Simulation summary

r2SCAN meta-GGA predicts that Sr$_2$PdAg in P2$_1$/m has a density of states within about 0.2 eV of the Fermi level of 0.466 states/eV per atom. r2SCAN meta-GGA predicts that Ta$_2$WTi in Fm$\bar{3}$m (using the Ta$_2$WCu cell parameters) has a density of states within about 0.2 eV of the Fermi level of 1.317 states/eV per atom and a mean Fermi velocity of 4.998 10⁵ m/s. LAK predicts that Lu$_2$BiO$_2$ in I4/mmm (at 16 GPa) has a density of states within about 0.2 eV of the Fermi level of 0.100 states/eV per atom. GGA-PBEsol gives CdHgZnTe$_3$ in I4mm (at 1 GPa) a density of states within about 0.2 eV of the Fermi level of 0.457 states/eV per atom. HSE12s predicts that the (100) Ti$_2$Ni$_2$Ga surface in P4/mbm (10.0 Å slab) has a density of states within about 0.2 eV of the Fermi level of 0.673 states/eV per atom. WC gives VRh$_3$ in Pm$\bar{3}$m a density of states within about 0.2 eV of the Fermi level of 0.602 states/eV per atom and a mean Fermi velocity of 4.818 10⁵ m/s. PBEsol+SOC predicts that CoPt7Ge2 in Cm (remark: doubtful) has a density of states within about 0.2 eV of the Fermi level of 0.828 states/eV per atom. WC gives Heusler ZrRh2Sn in Fm-3m a density of states within about 0.2 eV of the Fermi level of 0.932 states/eV per atom and a mean Fermi velocity of 2.918 10⁵ m/s. optPBE-vdW gives a (110) thin film of dimanganese arsenide (thickness ≈ 8 Å, Cu substituted for the outermost Mn) a density of states within about 0.2 eV of the Fermi level of 0.714 states/eV per atom, a spin polarisation near the Fermi level of 25.72 % and a largest spin moment on one atom of 2.600 μB. HISS predicts that the (110) Pd$_2$GeSi surface in P4mm (4.8 Å slab) has a density of states within about 0.2 eV of the Fermi level of 0.118 states/eV per atom. GGA-PBEsol gives HfZrCdC in Amm2 a density of states within about 0.2 eV of the Fermi level of 0.374 states/eV per atom. GGA-PBEsol predicts that a (001) thin film of Ni$_4$Al (thickness ≈ 7 Å, Ga substituted for the outermost Al) has a density of states within about 0.2 eV of the Fermi level of 1.373 states/eV per atom, a spin polarisation near the Fermi level of -40.68 % and a largest spin moment on one atom of 0.302 μB. WC gives ReB2-type ruthenium diboride a density of states within about 0.2 eV of the Fermi level of 0.365 states/eV per atom. WC+SOC gives PdAuIn$_2$ in P4/mmm (at 5 GPa) a density of states within about 0.2 eV of the Fermi level of 0.260 states/eV per atom and a mean Fermi velocity of 10.46 10⁵ m/s. GGA-PBEsol predicts that InGaPSb in P3m1 has a density of states within about 0.2 eV of the Fermi level of 0.191 states/eV per atom and a mean Fermi velocity of 3.554 10⁵ m/s. HSE06 hybrid DFT predicts that hcp gold in P6$_3$/mmc has a density of states within about 0.2 eV of the Fermi level of 0.246 states/eV per atom and a mean Fermi velocity of 15.83 10⁵ m/s. DFT-LDA gives In$_3$BP$_3$Sb in P3m1 (using the Ga$_3$BP$_3$Sb cell parameters) a density of states within about 0.2 eV of the Fermi level of 0.213 states/eV per atom. DFT-LDA gives CaInSe2 in P4/mmm a density of states within about 0.2 eV of the Fermi level of 0.272 states/eV per atom, a mean Fermi velocity of 7.695 10⁵ m/s, a shear modulus (Hill average) of 24.16 GPa, a Young's modulus (Hill average) of 63.98 GPa, an elastic constant C11 of 97.45 GPa and an elastic constant C12 of 49.65 GPa. GGA-PBEsol predicts that TiMoMgC in P6$_3$mc (using the TiMoInC cell parameters) has a density of states within about 0.2 eV of the Fermi level of 0.730 states/eV per atom. GGA-PBEsol predicts that AgNiSn in P4$_2$/mmc has a density of states within about 0.2 eV of the Fermi level of 0.451 states/eV per atom, a shear modulus (Hill average) of 38.73 GPa, a Young's modulus (Hill average) of 104.1 GPa, an elastic constant C11 of 173.5 GPa, an elastic constant C12 of 42.40 GPa and an elastic constant C13 of 104.3 GPa. GGA-PBEsol predicts that Y$_2$ZnAl in P4/mmm has a density of states within about 0.2 eV of the Fermi level of 0.605 states/eV per atom, a mean Fermi velocity of 3.360 10⁵ m/s, a shear modulus (Hill average) of 41.09 GPa, a Young's modulus (Hill average) of 102.5 GPa, an elastic constant C11 of 97.04 GPa and an elastic constant C12 of 49.19 GPa. GGA-PBEsol predicts that TiMo$_3$CN$_3$ in P3m1 (remark: doubtful: the average over energy may be far from the value at the Fermi level itself, and can even change the other way) has a density of states within about 0.2 eV of the Fermi level of 0.415 states/eV per atom. r2SCAN+rVV10 predicts that TiNbRu2Co2 in Imm2 (+2.25% biaxial strain in the (010) plane, other dimensions held) has a density of states within about 0.2 eV of the Fermi level of 1.232 states/eV per atom. vdW-DF-C09 gives Ti$_2$AlC MAX phase in P6$_3$/mmc a density of states within about 0.2 eV of the Fermi level of 0.342 states/eV per atom. BLYP predicts that the (100) surface of Sc2Pd3Au4 in C2/m (8.6 Å film) has a density of states within about 0.2 eV of the Fermi level of 0.590 states/eV per atom. GGA-PBEsol gives La$_3$Se$_2$S in Immm a density of states within about 0.2 eV of the Fermi level of 0.579 states/eV per atom. WC gives SrPtGe$_3$ in I4mm (uniaxially strained by +1.2% along [001]) a density of states within about 0.2 eV of the Fermi level of 0.328 states/eV per atom, an energy relative to the unstrained cell of 0.791 meV/atom and a uniaxial stress, positive in tension of 1.045 GPa. r2SCAN+rVV10 gives HfNiCuIn in F$\bar{4}$3m a density of states within about 0.2 eV of the Fermi level of 0.387 states/eV per atom and a mean Fermi velocity of 4.630 10⁵ m/s. HSE06 hybrid DFT predicts that WRhNi$_4$ in F$\bar{4}$3m has a density of states within about 0.2 eV of the Fermi level of 0.668 states/eV per atom. DFT-LDA gives AlLaPtAu in R3m a density of states within about 0.2 eV of the Fermi level of 0.601 states/eV per atom and a mean Fermi velocity of 5.483 10⁵ m/s. HSEsol predicts that TaNbNi in Fmmm has a density of states within about 0.2 eV of the Fermi level of 0.808 states/eV per atom. vdW-DF-cx gives a free-standing 2D crystal of TaWS$_3$Se in Cm (layer count 3) a density of states within about 0.2 eV of the Fermi level of 0.484 states/eV per atom.